Computed values

Q: What does r2SCAN give for Sr2SnSiN4 (space group P21)?
A: The net moment is 0.00 μB/formula unit.

Q: What does r2SCAN give for Pd2HoSb (space group Fm-3m) (remark: 4f moments left out)?
A: The net moment is 0.00 μB/formula unit.

Task: estimate the PBE+D3(BJ) result for VNb3Se8 (space group P3m1) (remark: another spin order may be lower).
Answer: net moment 1.11 μB/formula unit

Q: What does r2SCAN+rVV10 give for MnMoSb2 (space group Cm) (remark: the magnetic order is undecided)?
A: The net moment is 3.30 μB/formula unit.